DFT results

rhombohedral LaAlO3 (space group R-3c), Ca on La's site next to a vacancy of La
functional: HSE06
remark: Ca_La–v_La(-4) may not be converged
binding energy ((Ca$_{\mathrm{La}}$–V$_{\mathrm{La}}$)$^{4-}$ from Ca$_{\mathrm{La}}^{-}$ + V$_{\mathrm{La}}^{3-}$, positive if bound): -0.42 eV

monoclinic HfO2 (space group P21/c), Mg on Hf's site next to Sn on Hf's site
functional: HSE06
binding energy (E$_F$ = E$_v$ + E$_g$/2, positive if bound): 0.06 eV
binding energy (n-type limit, E$_F$ = E$_c$, positive if bound): -0.44 eV
binding energy (neutral defects, positive if bound): 0.30 eV